First-principles data

1. Au₂CuSn₃ in P6̄m2: GGA-PBEsol volume of the unit cell 253.3 Å³, number of formula units Z 2
2. Pu3Br3Cl4 in I-43d: r2SCAN+rVV10 volume of the conventional unit cell 1089 Å³, number of atoms in the cell 40
3. AsBa₄Cl₅ in Immm: MACE-MPA-0 (machine-learned potential) cell volume (Z = 2) 745.5 Å³, volume per atom 37.28 Å³
4. NaCl-type CdTe: r2SCAN+D4 unit cell volume (Z = 4) 222.5 Å³
5. AlGa₃Ge₂Rb₄Si₂ in Imm2: r²SCAN volume of the conventional unit cell (24 atoms) 716.8 Å³
6. HfMoP₂ in P3̄m1: SCAN volume of the unit cell (Z = 1) 63.43 Å³
7. Cl₆GeHg in R3̄: r²SCAN cell volume V (hexagonal axes, Z = 3) 570.9 Å³
8. Ca₃F₃N in Pm3̄m: r2SCAN+rVV10 cell volume V (Z = 1) 108.1 Å³, volume per atom 15.45 Å³